Computed values

Y-Cu-Ga-Al compound YCu2GaAl in Imm2; DFT (r2SCAN); free-carrier plasma frequency: 5.81 eV; v_F,rms: 6.77 ×10⁵ m/s; product of electrical resistivity ρ and carrier mean free path λ: 10.4 ×10⁻¹⁶ Ω m²; smallest principal plasma frequency: 5.48 eV; largest intraband plasma frequency: 6.16 eV; resistivity × MFP along the best axis: 8.99 ×10⁻¹⁶ Ω m²
Sr-Ag-In compound SrAg3In4 in P4/mmm; DFT (r2SCAN); free-carrier plasma frequency: 6.16 eV; v_F,rms: 9.49 ×10⁵ m/s; product of electrical resistivity ρ and carrier mean free path λ: 13.1 ×10⁻¹⁶ Ω m²; smallest principal plasma frequency: 4.37 eV; largest intraband plasma frequency: 6.89 eV; resistivity × MFP along the best axis: 10.7 ×10⁻¹⁶ Ω m²
Pd-Pt-Cu compound Pd6Pt5Cu in Cmmm; DFT (r2SCAN); free-carrier plasma frequency: 4.61 eV; v_F,rms: 2.80 ×10⁵ m/s; product of electrical resistivity ρ and carrier mean free path λ: 8.01 ×10⁻¹⁶ Ω m²; smallest principal plasma frequency: 4.03 eV; largest intraband plasma frequency: 4.95 eV; resistivity × MFP along the best axis: 7.26 ×10⁻¹⁶ Ω m²
V3PtC in Imma; DFT (r2SCAN); free-carrier plasma frequency: 2.24 eV; v_F,rms: 2.59 ×10⁵ m/s; product of electrical resistivity ρ and carrier mean free path λ: 27.0 ×10⁻¹⁶ Ω m²; smallest principal plasma frequency: 2.23 eV; largest intraband plasma frequency: 2.26 eV; resistivity × MFP along the best axis: 26.3 ×10⁻¹⁶ Ω m²
Ti-Ni-Ga compound TiNi12Ga3 in P4/mmm; DFT (r2SCAN); free-carrier plasma frequency: 2.74 eV; v_F,rms: 2.32 ×10⁵ m/s; product of electrical resistivity ρ and carrier mean free path λ: 18.7 ×10⁻¹⁶ Ω m²; smallest principal plasma frequency: 2.22 eV; largest intraband plasma frequency: 2.96 eV; resistivity × MFP along the best axis: 16.1 ×10⁻¹⁶ Ω m²
barium hafnium copper phosphide BaHf2CuP4 in Cmcm; DFT (r2SCAN); free-carrier plasma frequency: 2.59 eV; v_F,rms: 4.09 ×10⁵ m/s; product of electrical resistivity ρ and carrier mean free path λ: 32.4 ×10⁻¹⁶ Ω m²; smallest principal plasma frequency: 1.77 eV; largest intraband plasma frequency: 3.24 eV; resistivity × MFP along the best axis: 20.8 ×10⁻¹⁶ Ω m²
LaCu9Zn3 in C2/m; DFT (r2SCAN); free-carrier plasma frequency: 4.68 eV; v_F,rms: 5.12 ×10⁵ m/s; product of electrical resistivity ρ and carrier mean free path λ: 12.6 ×10⁻¹⁶ Ω m²; smallest principal plasma frequency: 3.94 eV; largest intraband plasma frequency: 5.22 eV; resistivity × MFP along the best axis: 10.4 ×10⁻¹⁶ Ω m²
Mn-Cu-Al compound Mn2Cu2Al3 in Cmmm; DFT (r2SCAN); free-carrier plasma frequency: 3.66 eV; v_F,rms: 4.50 ×10⁵ m/s; product of electrical resistivity ρ and carrier mean free path λ: 17.7 ×10⁻¹⁶ Ω m²; smallest principal plasma frequency: 2.59 eV; largest intraband plasma frequency: 4.57 eV; resistivity × MFP along the best axis: 12.2 ×10⁻¹⁶ Ω m²